Simulation summary

- RbLa2CuS4 (Cmcm): HSE06 calculated smallest direct gap 2.10 eV
- Na$_3$BSe$_3$ (C2/c): HSE06 HSE06 maximum zone-center phonon frequency without the non-analytical term correction 712 cm-1, IR intensity of the strongest mode (HSE06) 567 km/mol per formula unit, volume-normalised total infrared band strength at the HSE06 level 10.73 km/mol per Å³, HSE06-calculated ratio of the strongest infrared line's strength to the summed strength of all lines 31 %
- Tl$_3$(SO$_4$)F (P$\bar{4}$3m): r²SCAN energy above hull (E$_{hull}$) 34 meV/atom, cohesion energy 3.84 eV atom⁻¹, ρ 6.95 g/cc, energy of formation including the spin-orbit interaction -1.393 eV atom⁻¹
- Ag2CdGeS4 (Pmn21), F on S's site, site 2a at 0 0.38 0.87: r2SCAN with HSE06 band edges trap level E$_t$ − E$_v$ (+/-) 1.32 eV, trap depth E$_c$ − E$_t$ (+/-) 0.43 eV
- YCo$_4$Au$_3$O$_{12}$ (Im$\bar{3}$): r2SCAN+U slope of E$_g$ versus pressure 4.8 meV/GPa, calculated band-gap deformation potential dE_g/d ln V -1.13 eV, calculated hydrostatic deformation potential of the lowest direct gap (dE/d ln V) -0.99 eV, bulk modulus −V(∂P/∂V) 238 GPa
- YSc2Pd9 (P4/mmm): r²SCAN cell volume per atom 16.2 Å3/atom
- yttrium ruthenate pyrochlore, S$_\text{i}$: r²SCAN S binding energy (one added atom) -3.45 eV, change in cell volume induced by one extra sulfur atom 9.9 Å³, change in total magnetic moment of the cell on adding one S atom 0.00 μ_B
- CaNi$_3$Ga$_2$ (P6/mmm): r²SCAN mean Bader effective charge Q$_B$ of Ca 1.38 e, mean Bader effective charge Q$_B$ of Ni -0.46 e, mean Bader effective charge Q$_B$ of Ga 0.00 e
- MgMo$_2$O$_7$ (magnesium dimolybdate) (P2$_1$): r²SCAN (remark: has imaginary modes) lowest phonon frequency ω$_{min}$ (imaginary shown as negative) -67 cm-1, highest lattice vibrational frequency 1020 cm-1, highest Γ-point LO phonon wavenumber 1020 cm-1
- CdHg$_2$Zn$_2$Se$_5$ (I$\bar{4}$m2), +2% biaxial strain in the (001) plane: Stillinger-Weber (force field) frequency of the lowest Γ-point optical mode (negative values denote imaginary frequencies) 40.36 cm-1
- Au$_5$Ge$_2$ (C2/c): r²SCAN cell volume per atom 19.0 Å3/atom
- Pa2Ir6B (Fm-3m): r²SCAN ε$_2$^inter(3 eV) 19, ε$_2$^inter(5 eV) 15